Er$_{3}$Si$_{5}$/Si (111), with Al segregation was studied in r2SCAN, where its interface energy equals 0.40 J/m².